Within PET-MAD-S 1.6 (machine-learned potential), Sc6CuAuIn4 in I4/mmm is found to have a volume of the conventional unit cell (24 atoms) of 503.3 Å³.